Simulation summary

According to r2SCAN, MgLu2HfO6 (R3) has a unit cell volume (hexagonal axes) of 372.5 Å³ and a number of atoms in the cell of 30.
According to PBEsol, Ti3NbAl2C2 (#156) has a cell volume of 110.2 Å³ and a number of atoms in the cell of 8.
According to r2SCAN, Mg2HgZnSe4 (P3m1) has a unit cell volume of 209.2 Å³ and a number of formula units Z of 1.
At the r2SCAN level, Sr4TiN4 (P-1) shows a unit cell volume of 330.8 Å³ and a number of atoms in the cell of 18.
At the r2SCAN level, åkermanite-type Sr2CuSi2O7 shows a conventional cell volume of 333.4 Å³ and a number of formula units Z of 2.
At the r2SCAN level, KZrS2 (#166) shows a conventional cell volume (hexagonal axes) of 270.2 Å³ and a number of formula units Z of 3.
At the r2SCAN+rVV10 level, RbTl2PuCl8 (#10) shows a unit-cell volume of 369.5 Å³, a number of atoms in the cell of 12 and a volume per atom of 30.79 Å³.
At the LDA level, Ba3SrNb2O9 (#164) shows a unit cell volume (Z = 1) of 225.0 Å³ and a volume per atom of 15.00 Å³.
At the SevenNet-0 (machine-learned potential) level, CeNi2GaAs (#42) shows a unit-cell volume of 336.8 Å³ and a number of formula units Z of 4.
According to PBE+D3(BJ), MoSSe (#187) has a cell volume of 110.7 Å³ and a number of formula units Z of 2.
At the PBE level, TiTaNb5Ru7 (Amm2) shows a conventional cell volume of 443.6 Å³ and a number of formula units Z of 2.
At the r2SCAN+D3(BJ) level, As2S7 (#2) shows a unit cell volume (18 atoms) of 438.0 Å³.
According to r2SCAN, In2TeS (#69) has a volume of the conventional unit cell of 965.6 Å³, a number of formula units Z of 8 and a volume per atom of 30.17 Å³.
According to MACE-MPA-0 (machine-learned potential), SnGePb6 (#38) (remark: doubtful: it relaxed to a cell whose proportions differ from the given one's by over 8%) has a cell volume V (16 atoms) of 515.3 Å³.
At the r2SCAN level, CoPdSn2 (#164) shows a volume of the unit cell of 73.52 Å³ and a number of atoms in the cell of 4.
At the MACE-MPA-0 (machine-learned potential) level, ScInO3 (#194) shows a unit-cell volume (10 atoms) of 133.9 Å³.